ZnGeF₆ (zinc fluorogermanate) (R3̄), (011̄2) slab, F-terminated, with 2 F beneath, from the bulk band edges / DFT-HSE06 / surface electron affinity: 4.79 eV
LaIrO₃ (Pnma), (010) slab, terminated by a half layer of Ir, with O beneath, from the bulk band edges / DFT-HSE06 / surface electron affinity: 3.53 eV
Ba₄In₂O₇ (Cmcm), (021) slab, terminated by a half layer of In, with Ba beneath, from the bulk band edges / DFT-HSE06 / surface electron affinity: 0.77 eV
anti-B-sesquioxide-type trimagnesium dinitride (C2/m), (100) slab, film 15.3 angstroms in thickness / DFT (LDA) / surface electron affinity: 3.65 eV